With LDA, we obtain for Pb4H6Cl10Si4 [P-1, triclinic] (uniaxial [100] strain of -3.6%, laterally clamped) (remark: doubtful) a directional harmonic mean hole mass ⟨1/mh*⟩⁻¹ of 4.233 m_e.

Calculations on C4H4O2 [P-1, triclinic] (at 4 GPa) with MN15-L (remark: doubtful) yield a directional harmonic mean hole mass ⟨1/mh*⟩⁻¹ of 2.459 m_e.